According to r2SCAN with spin–orbit coupling, holes in the valence band of Ba2WO3F4 (space group No. 9) (remark: The holes are so heavy that they may hop rather than move in bands, which the calculation assumes) has a largest ratio of power factor to scattering time at 300 K of 6.0 ×10¹⁰ W/(m K² s), a largest ratio of power factor to scattering time at 600 K of 6.8 ×10¹⁰ W/(m K² s) and a largest ratio of power factor to scattering time at 900 K of 7.1 ×10¹⁰ W/(m K² s).
At the HSE06 with spin–orbit coupling level, holes in the valence band of Sr4Al6MoO16 (space group No. 119) shows a largest ratio of power factor to scattering time at 300 K of 4.9 ×10¹⁰ W/(m K² s), a largest ratio of power factor to scattering time at 600 K of 11 ×10¹⁰ W/(m K² s) and a largest ratio of power factor to scattering time at 900 K of 13 ×10¹⁰ W/(m K² s).
At the r2SCAN with spin–orbit coupling level, holes in Sr8CaP6 (space group R-3) (remark: The undoped crystal's own electrons and holes change the coefficient by 10 μV/K or more up to 10¹⁸ per cm³ at 900 K, and the second set's often at heavier doping and lower temperature too. Those values hang on the gap, and on giving electrons and holes the same relaxation time. r2SCAN usually makes a gap too narrow. HSE06 gives these bands a gap of 1.23 eV) shows a largest ratio of power factor to scattering time at 300 K of 5.0 ×10¹⁰ W/(m K² s), a largest ratio of power factor to scattering time at 600 K of 12 ×10¹⁰ W/(m K² s) and a largest ratio of power factor to scattering time at 900 K of 19 ×10¹⁰ W/(m K² s).
According to HSE06 with spin–orbit coupling, electrons in NbSeCl3 (space group P2/c) has a largest ratio of power factor to scattering time at 300 K of 6.7 ×10¹⁰ W/(m K² s), a largest ratio of power factor to scattering time at 600 K of 11 ×10¹⁰ W/(m K² s) and a largest ratio of power factor to scattering time at 900 K of 11 ×10¹⁰ W/(m K² s).